[DFT-PBE] chromium monoboride (CrB) (Pnma): volume of the unit cell (8 atoms) = 67.04 Å³, volume per atom = 8.380 Å³
[DFT-r2SCAN] sodium hydride (NaH) (P6_3/mmc): unit cell volume = 55.84 Å³, number of formula units Z = 2
[DFT-PBE] ScAuGe (P4_222): volume of the conventional unit cell (Z = 4) = 264.3 Å³
[MACE-MPA-0 (machine-learned potential)] orthorhombic tantalum(V) nitride: unit-cell volume = 413.4 Å³, number of atoms in the cell = 32